Computed values

compound	space group	functional	result
trigonal Rb2GdErS4	P-3m1, no. 164	r²SCAN+rVV10	nearest-neighbour Er–S distance 2.74 Å; nearest-neighbour Gd–S distance 2.78 Å; nearest-neighbour Rb–S distance 3.30 Å
orthorhombic SrZnOTe	Cmc21, no. 36	DFT-r2SCAN	nearest-neighbour Zn–O distance 1.95 Å; nearest-neighbour Sr–O distance 2.45 Å; nearest-neighbour Zn–Te distance 2.71 Å
monoclinic La2NiAg2	C2/m, no. 12	DFT-r2SCAN	nearest-neighbour Ni–Ag distance 2.62 Å; nearest-neighbour La–Ni distance 2.89 Å
monoclinic Fe2Co2Al7	C2/m, no. 12	DFT-r2SCAN	nearest-neighbour Fe–Al distance 2.33 Å; nearest-neighbour Co–Al distance 2.44 Å